Calculated properties

## Co21W2B6 (Fm-3m)
r2SCAN meta-GGA results
unit-cell volume: 1126 Å³
number of atoms in the cell: 116

## CuLi4NF2 (Immm)
DFT-LDA results
unit-cell volume: 178.4 Å³
number of atoms in the cell: 16

## C2H6S6 (P21/c)
rVV10 results
unit-cell volume: 454.9 Å³
number of atoms in the cell: 28

## hexagonal InGaO3 (P63/mmc)
DFT (PBEsol) results
unit-cell volume: 115.5 Å³
number of atoms in the cell: 10

## Co3Fe2Sc (P6/mmm)
DFT (PBE) results
unit-cell volume (6 atoms): 80.16 Å³

## cubic trilithium bismuthide
DFT-LDA results
unit-cell volume (Z = 4): 283.4 Å³
volume per atom: 17.71 Å³

## La2SbTe3 (P4/nmm)
r2SCAN meta-GGA results
unit-cell volume (12 atoms): 383.7 Å³

## TiPbSr2O6 (I4/m)
r2SCAN meta-GGA results
unit-cell volume (Z = 2): 265.0 Å³

## SnRhS (P21/c)
r2SCAN meta-GGA results
unit-cell volume (12 atoms): 225.7 Å³
volume per atom: 18.81 Å³

## CrInCs2F6 (Fm-3m)
r2SCAN meta-GGA results
unit-cell volume (Z = 4): 756.4 Å³

## ZrPd2CoO6 (C2/m)
r²SCAN+U results
unit-cell volume (40 atoms): 457.6 Å³

## In2Pd3Ba (P6/mmm)
r2SCAN meta-GGA results
unit-cell volume (6 atoms): 132.1 Å³

## GaAl2P2As (I-4m2)
PBE+D3(BJ) results
unit-cell volume (12 atoms): 253.6 Å³

## AgNi4Sb (C2/m)
MACE-MPA-0 (machine-learned potential) results
unit-cell volume: 160.9 Å³
number of atoms in the cell: 12
volume per atom: 13.40 Å³

## Ga3InP4 (R3m)
DFT (PBE) results
unit-cell volume (hexagonal axes, 24 atoms): 533.4 Å³

## Tl2MnSiSe4 (I-42m)
DFT (PBEsol) results
unit-cell volume (Z = 2): 401.3 Å³

## Sn2CaSrO6 (Fm-3m)
MACE-MPA-0 (machine-learned potential) results
unit-cell volume: 546.7 Å³
number of atoms in the cell: 40

## Sn3AgPd4La2 (P-4m2)
r2SCAN meta-GGA results
unit-cell volume: 224.2 Å³
number of atoms in the cell: 10
volume per atom: 22.42 Å³

## Zr2N2O (I4/mmm)
TM results
unit-cell volume: 178.0 Å³
number of formula units Z: 2

## GeNb2GaSb2 (P-4m2)
DFT (PBEsol) results
unit-cell volume (6 atoms): 112.0 Å³
volume per atom: 18.67 Å³

## SnCaBa (I4/mmm)
r2SCAN meta-GGA results
unit-cell volume (Z = 4): 471.1 Å³

## Zn11Mn3 (Immm)
r2SCAN meta-GGA results
unit-cell volume: 410.5 Å³
number of formula units Z: 2
volume per atom: 14.66 Å³

## MoSiB4 (P6/mmm)
r2SCAN meta-GGA results
unit-cell volume (Z = 1): 53.18 Å³
volume per atom: 8.864 Å³

## SbNH3Cl5 (P1)
optB86b-vdW results
unit-cell volume (Z = 1): 211.2 Å³

## AlZr3 (Pm-3m)
PET-OMat-S (machine-learned potential) results
unit-cell volume (Z = 1): 84.19 Å³

## MnNi2BaO6 (P312)
r2SCAN meta-GGA results
unit-cell volume (Z = 1): 130.3 Å³

## caesium nickel chloride (R-3m)
DFT (PBEsol) results
unit-cell volume (hexagonal axes, Z = 9): 1110 Å³

## Sc3BiO6 (R-3m)
r²SCAN+rVV10 results
unit-cell volume (hexagonal axes, 30 atoms): 377.4 Å³

## HgZn2Au6Pt3 (Cmm2)
PET-OMat-S (machine-learned potential) results
unit-cell volume (24 atoms): 408.5 Å³
volume per atom: 17.02 Å³

## TaTiRu2 (Pmma)
r2SCAN meta-GGA results
unit-cell volume: 123.1 Å³
number of formula units Z: 2
volume per atom: 15.39 Å³

## In2MoZr3C2 (P3m1)
PET-MAD-S 1.6 (machine-learned potential) results
unit-cell volume: 138.9 Å³
number of atoms in the cell: 8

## La2SeI (R-3m)
r²SCAN+rVV10 results
unit-cell volume (hexagonal axes): 372.8 Å³
number of formula units Z: 3
volume per atom: 31.07 Å³